Computed values

We ran OFR2 on TiCuAl5 [P4/mmm] and found that its cell volume V (Z = 1) is 108.7 Å³ and its volume per atom is 15.53 Å³.

We ran r2SCAN on LaLuY2O6 [Cm] and found that its volume of the unit cell (Z = 2) is 281.4 Å³.

When Hg2BeTe3 [Cmc21] is calculated with r2SCANh, the volume of the conventional unit cell (Z = 4) is 722.9 Å³.

When Nd3CuGe2 [Pnma] is calculated with r2SCAN, the unit cell volume is 601.2 Å³ and the number of formula units Z is 4.

We ran r2SCAN+rVV10 on KGeI2Cl [P21/m] and found that its unit cell volume (10 atoms) is 377.2 Å³.

We ran PET-OMAD-S (machine-learned potential) on Hg2GeSiBi4 [I-4] and found that its unit cell volume (16 atoms) is 542.7 Å³.

We ran PBEsol on cadmoselite (CdSe) and found that its unit cell volume (4 atoms) is 113.0 Å³.

When InGa2AlAs4 [Amm2] is calculated with LDA, the volume of the conventional unit cell is 376.7 Å³ and the number of formula units Z is 2.

We ran r2SCAN on Y5N4 [C2/m] and found that its conventional cell volume (Z = 2) is 299.0 Å³.

When ScInS2 [P63/mmc] is calculated with HSE03, the conventional cell volume is 181.0 Å³ and the number of formula units Z is 2.

We ran PET-MAD-S 1.6+D3(BJ) (machine-learned potential) on InAl2GaS6 [R3] and found that its unit cell volume (hexagonal axes) is 550.8 Å³ and its number of formula units Z is 3.

When Li4IrO5 [I4/m] is calculated with r2SCAN, the unit-cell volume is 172.4 Å³, the number of atoms in the cell is 20 and the volume per atom is 8.620 Å³.